Formula	Symmetry	Method	Cell volume per atom [Å3/atom]
BaSrAuSb	F-43m	MS2	32
Ag2In2SiSe6	Cc, no. 9	r²SCAN+rVV10	26